Calculations on Sr vacancy in Sr2Bi2O7 (Imma) (site 4c at 0.25 0.25 0.25, in equilibrium with the phases into which the crystal would decompose) with r²SCAN with HSE06 band edges yield a formation energy with Fermi level at valence band top (charge +3) of 1.70 eV, a formation energy with Fermi level at valence band top (charge +2) of 1.87 eV, a formation energy with Fermi level at valence band top (charge +1) of 2.92 eV and a formation energy with Fermi level at valence band top (charge -2) of 7.05 eV.

With r²SCAN with HSE06 band edges, we obtain for interstitial O in LiNbO3-type ZnGeO3 (R3c) (in the growth that favours it most) a formation energy with Fermi level at valence band top (charge +2) of 2.46 eV, a formation energy with Fermi level at valence band top (charge +1) of 3.17 eV, a formation energy with Fermi level at valence band top (charge 0) of 4.23 eV, a formation energy with Fermi level at valence band top (charge -1) of 7.83 eV and a formation energy with Fermi level at valence band top (charge -2) of 10.62 eV.

Calculations on a substitutional chlorine impurity at the selenium site in triclinic LiGeSe2 (P-1, #2) (2i site at (0.26, 0.66, 0.07), under the growth conditions most favorable for the defect) with r²SCAN with HSE06 band edges (remark: further charges may be stable) yield a formation energy with Fermi level at valence band top (charge +1) of -0.18 eV and a formation energy with Fermi level at valence band top (charge -1) of 2.46 eV.

Calculations on interstitial Cu in 2H-WS2 (P63/mmc) (in the growth that favours it most) with r²SCAN+rVV10 with HSE06 band edges yield a formation energy with Fermi level at valence band top (charge +1) of 0.46 eV, a formation energy with Fermi level at valence band top (charge 0) of 1.96 eV and a formation energy with Fermi level at valence band top (charge -1) of 3.84 eV.

With r²SCAN with HSE06 band edges, we obtain for Ga vacancy in InGaN2 (I-42d) (in equilibrium with the phases into which the crystal would decompose) a formation energy with Fermi level at valence band top (charge +3) of 2.94 eV, a formation energy with Fermi level at valence band top (charge +2) of 3.85 eV, a formation energy with Fermi level at valence band top (charge +1) of 4.47 eV and a formation energy with Fermi level at valence band top (charge 0) of 5.96 eV.

With r²SCAN+rVV10 with HSE06 band edges, we obtain for a hydrogen vacancy defect in monoclinic C4H5N9Zn (P21/c, #14) (4e (0.15, 0.63, 0.75), μ_i from equilibrium with the host's decomposition phases) a formation energy with Fermi level at valence band top (charge +1) of -1.10 eV, a formation energy with Fermi level at valence band top (charge 0) of 0.94 eV and a formation energy with Fermi level at valence band top (charge -1) of 5.09 eV.

With r²SCAN with HSE06 band edges, we obtain for O on As's site in CdGeAsP (Cc) (in the growth that favours it most) (remark: further charges may be stable) a formation energy with Fermi level at valence band top (charge +1) of 1.57 eV, a formation energy with Fermi level at valence band top (charge 0) of 2.16 eV and a formation energy with Fermi level at valence band top (charge -1) of 2.73 eV.

Calculations on a copper vacancy defect in tetragonal AgCu2SbS4 (I-42m, #121) (under the most favorable growth conditions for the defect) with r²SCAN with HSE06 band edges yield a formation energy with Fermi level at valence band top (charge 0) of 0.67 eV and a formation energy with Fermi level at valence band top (charge -1) of 0.69 eV.